When Al15Ge16WO48 in P312 is calculated with r2SCAN meta-GGA (remark: the magnetic order is undecided), the total magnetic moment per atom is 0.04 μ_B/atom. We ran r2SCAN meta-GGA on K2MgH4 in I4/mmm and found that its total magnetic moment per atom is 0.00 μ_B/atom. We ran r2SCAN meta-GGA on Ta2Fe3Rh in P63/mmc and found that its total magnetic moment per atom is 0.00 μ_B/atom. We ran r2SCAN meta-GGA on PbTiWO6 in P21/c and found that its total magnetic moment per atom is 0.00 μ_B/atom. We ran r2SCAN meta-GGA on CuAs in P63/mmc and found that its total magnetic moment per atom is 0.00 μ_B/atom. We ran HSE06+D3 on As2Te3 in C2/m and found that its total magnetic moment per atom is 0.00 μ_B/atom. When BaZnTi2N4 in Pc is calculated with r2SCAN meta-GGA, the total magnetic moment per atom is 0.00 μ_B/atom. When TiGeO4 in P-421m is calculated with r2SCAN meta-GGA, the total magnetic moment per atom is 0.00 μ_B/atom.